DFT results

CaPt2Zn2 (I4/mmm); r2SCAN+rVV10; volume of the conventional unit cell: 182.9 Å³; number of atoms in the cell: 10